Computed values

| formula | theory | result |
|---|---|---|
| In0.5Al0.0625Ga0.4375As0.625P0.375/ZnSe heterojunction on Ge(110) | HSE06 with spin–orbit coupling | valence-band offset (In0.5Al0.0625Ga0.4375As0.625P0.375 minus ZnSe) 0.924 eV; calculated band gap of In0.5Al0.0625Ga0.4375As0.625P0.375 1.27 eV; calculated band gap of ZnSe 2.32 eV |
| BaHf0.5Ti0.5O3/SrSnO3 heterojunction on KNbO3(001) | a dielectric-dependent hybrid with spin–orbit coupling | valence-band offset (BaHf0.5Ti0.5O3 minus SrSnO3) 0.589 eV; calculated band gap of BaHf0.5Ti0.5O3 4.250 eV; calculated band gap of SrSnO3 4.494 eV |